1. intermetallic ErAuSn [P63mc]: r²SCAN states at the Fermi level per eV per atom of its element (Er 5d) 0.20, states at the Fermi level per eV per atom of its element (Au 5d) 0.035, states at the Fermi level per eV per atom of its element (Sn 5s) 0.004, states at the Fermi level per eV per atom of its element (Sn 5p) 0.069
2. intermetallic CaScZn10 [Pmmm]: r²SCAN permittivity at 633 nm (ε1) 2.5, permittivity at 633 nm (ε2) 23
3. W7Mo24Fe [Fm-3m], dilute Fe solute: r²SCAN heat of solution of the dopant 0.60 eV, heat of solution of the dopant at saturation 0.60 eV, change of volume by one atom of the dopant -3.1 Å³, binding energy of the dopant with a vacancy 0.06 eV
4. intermetallic NiZn8 [I4/mmm], at the lattice parameters of NiAg8: r²SCAN lowest optical phonon at the zone centre (negative if imaginary) 18.36 cm⁻¹
5. scandium titanium germanide (ScTiGe4), (010) slab, thickness: approx. 9 Å, indexing: ordered cell, substitution: Y for outermost Sc: HSE06 calculated band gap 0.00 eV
6. Si3Ge3N8 [R-3m]: PET-MAD-S 1.6 (machine-learned potential) (remark: without LO-TO splitting) highest zone-center phonon frequency 913 cm⁻¹
7. intermetallic TiSn2 [I4/mcm], 119Sn Mössbauer parameters: r²SCAN isomer shift against CaSnO3 or SnO2 (Sn) 2.23 mm/s, quadrupole splitting (Sn) -2.85 mm/s, field gradient Vzz (Sn) 30.1 ×10²¹ V/m², field gradient's asymmetry (Sn) 0.96
8. rubidium chromium sulfide (RbCrS2) [R-3m]: r²SCAN mean electron effective mass 0.63 electron masses
9. GdPSe2S2 [P-1]: r2SCAN+rVV10 nearest neighbours (P–S) 2.06 Å, nearest neighbours (P–Se) 2.15 Å, nearest neighbours (Gd–S) 2.83 Å
10. LaYGa2Al2 [P-3m1]: r²SCAN nearest neighbours (Ga–Al) 2.48 Å, nearest neighbours (Y–Ga) 3.21 Å, nearest neighbours (La–Al) 3.35 Å
11. lanthanum technetium rhodium silicide (LaTcRhSi2) [I-4m2]: r²SCAN colour CIELAB (L*) 76, colour CIELAB (a*) -1, colour CIELAB (b*) 7, colour CIELAB (C*) 7
12. LaMg2Si2 [I4/mmm]: r²SCAN wavelength (dip in reflectance) 440 nm, reflectance (dip in reflectance) 46 %
13. yttrium cobalt sulfide (Y6CoS5) [C2/m]: r²SCAN net magnetic moment 0.08 μB per atom
14. intermetallic Sr2AgAl7 [P4mm]: r²SCAN width of hyperbolic range 0.01 eV, mean interband ε2 from 800 to 2500 nm 30
15. titanium manganese selenide (Ti2MnSe6) [C2/m]: PBEsol+DMFT largest lasting moment of a d shell in the paramagnet 3.109 μB, largest instantaneous moment of a d shell 3.349 μB
16. KAsSeO6(11-20) surface [P312], 7.3 Å thick film: HSE12s calculated smallest direct gap 4.583 eV